Calculated properties

At the r2SCAN level, Lu2SiO4CN2 (space group Pnma, no. 62) shows a theoretical bandgap energy of 4.24 eV.
According to HSE06, AlGaCu2Se4 (space group I-4, no. 82) has a theoretical bandgap energy of 1.78 eV. In the lab, CuAl0.5Ga0.5Se2 (alloy) shows a band gap of 2.21 eV (single crystal, 10 K, from A exciton series, wavelength-modulated reflectivity).
At the r2SCAN+rVV10 level, AcNaS2 (space group I4_1/amd, no. 141) shows a theoretical bandgap energy of 2.99 eV.
At the r2SCAN level, LuBiO3 (space group Pnma) shows a theoretical bandgap energy of 3.34 eV.